| Compound | Symmetry | Functional | ε′(633 nm) | Imaginary part of the dielectric function at 633 nm |
|---|---|---|---|---|
| Ca4Ga2Al | #166 | r2SCAN | -4.1 | 18 |